Calculated properties

Q: What does HSE06 give for BaSrCdAs2 (space group Cmc21)?
A: The unit-cell volume is 613.1 Å³, the number of atoms in the cell is 20 and the volume per atom is 30.65 Å³.

Q: What does LDA give for InGa2PAs2 (space group Imm2)?
A: The unit-cell volume (12 atoms) is 278.9 Å³.

Task: estimate the PET-OMAD-S (machine-learned potential) result for Al2SrC2 (space group P-3m1, no. 164).
Answer: unit cell volume (5 atoms) 69.73 Å³ and volume per atom 13.95 Å³

Task: estimate the r²SCAN+rVV10 result for ZrPdS2 (space group P3m1, no. 156).
Answer: unit cell volume (Z = 1) 77.08 Å³

Task: estimate the r2SCAN result for Be2RbF5 (space group P31m, no. 157).
Answer: unit cell volume (8 atoms) 108.0 Å³

Task: estimate the PBEsol result for Co3VGeSi3 (space group R3, no. 146).
Answer: conventional cell volume (hexagonal axes) 278.3 Å³, number of atoms in the cell 24 and volume per atom 11.60 Å³

Q: What does r2SCAN give for WBaO4 (space group P2_1/m, no. 11)?
A: The conventional cell volume is 178.5 Å³ and the number of formula units Z is 2.

Task: estimate the r²SCAN+rVV10 result for mitrofanovite Pt3Te4.
Answer: unit cell volume (hexagonal axes) 497.3 Å³ and number of formula units Z 3

Task: estimate the r2SCAN result for Cd3PbSe2Te2 (space group Amm2, no. 38).
Answer: volume of the unit cell (16 atoms) 522.9 Å³

Q: What does r2SCAN give for Tl5Br4I (space group C2/m)?
A: The volume of the unit cell is 768.9 Å³, the number of formula units Z is 2 and the volume per atom is 38.44 Å³.

Q: What does PBEsol give for Zr2HfC3 (space group P-3m1, no. 164)?
A: The unit cell volume is 75.33 Å³, the number of atoms in the cell is 6 and the volume per atom is 12.55 Å³.

Task: estimate the r2SCAN result for Ga2PtPdSr (space group P4/nmm, no. 129).
Answer: unit cell volume (10 atoms) 198.6 Å³ and volume per atom 19.86 Å³

Task: estimate the HSE06 result for ZnBeGeSiN4 (space group Pc).
Answer: volume of the unit cell 156.0 Å³ and number of atoms in the cell 16

Q: What does rev-vdW-DF2 give for wurtzite MgTe (space group P6_3mc, no. 186)?
A: The unit cell volume is 136.1 Å³, the number of atoms in the cell is 4 and the volume per atom is 34.02 Å³.

Task: estimate the r2SCAN result for TiNbWAl (space group I4/mmm).
Answer: unit-cell volume (16 atoms) 263.8 Å³ and volume per atom 16.49 Å³

Task: estimate the r2SCAN result for PtPd2In (space group P4/mmm).
Answer: volume of the unit cell (4 atoms) 64.45 Å³ and volume per atom 16.11 Å³

Task: estimate the PBE result for Fe5B2Si (space group I4/mcm).
Answer: volume of the conventional unit cell (32 atoms) 315.9 Å³

Task: estimate the MS2 result for rock-salt CoO (space group Fm-3m).
Answer: unit-cell volume 75.84 Å³ and number of atoms in the cell 8

Q: What does r²SCAN+rVV10 give for BeCd2HgTe4 (space group Pc, no. 7)?
A: The conventional cell volume (16 atoms) is 496.5 Å³.

Q: What does PBEsol give for PbHgMo4 (space group C2/m, no. 12)?
A: The unit cell volume (Z = 2) is 207.0 Å³.

Task: estimate the r²SCAN+rVV10 result for Al2Ba3Ge2 (space group Immm, no. 71).
Answer: conventional cell volume 442.7 Å³ and number of formula units Z 2

Q: What does r2SCAN give for Mg2C3 (space group C2/m, no. 12)?
A: The unit cell volume is 108.4 Å³ and the number of atoms in the cell is 10.

Task: estimate the HSE06 result for B2 RuV (space group Pm-3m, no. 221) (remark: doubtful: a missing or small moment may come from starting with too little spin, or none).
Answer: unit cell volume (2 atoms) 26.20 Å³

Task: estimate the r2SCAN result for CrZnKO4F (space group C2/c, no. 15).
Answer: conventional cell volume (32 atoms) 442.2 Å³